Simulation summary

hexagonal La3CdAlS7 (P6_3) by r2SCANh => magnetic moment per formula unit 0.00 μB
HfTaB2 (Amm2) by r2SCAN meta-GGA => magnetic moment per formula unit 0.00 μB